Simulation summary

r²SCAN run on Sc4Pd2CuAl [R-3m] finished: Sc 3d electron count per atom (filled states) = 1.8, occupied Sc 3d band center relative to the Fermi level = -2.10 eV, Pd 4d electron count per atom (filled states) = 9.2, occupied Pd 4d band center relative to the Fermi level = -3.68 eV, Cu 3d electron count per atom (filled states) = 9.7, occupied Cu 3d band center relative to the Fermi level = -3.40 eV
r²SCAN run on orthorhombic Ag₄In₃Sn [Pmm2] finished: Sn 5s electron count per atom (filled states) = 1.7, occupied Sn 5s band center relative to the Fermi level = -6.93 eV, Sn 5p electron count per atom (filled states) = 2.7, occupied Sn 5p band center relative to the Fermi level = -3.20 eV
r²SCAN run on monoclinic Gd₃Al₄CmO₁₂ [Pm] finished: Gd 5d electron count per atom (filled states) = 1.2, Gd 5d-band center vs. VBM (occupied states) = -3.40 eV, Gd 4f electron count per atom (filled states) = 7.1, Gd 4f-band center vs. VBM (occupied states) = -3.14 eV, Al 3p electron count per atom (filled states) = 0.7, Al 3p-band center vs. VBM (occupied states) = -4.60 eV
r²SCAN run on hexagonal ScRuGa [P6̄2m] finished: Ga 4p electron count per atom (filled states) = 2.3, occupied Ga 4p band center relative to the Fermi level = -2.58 eV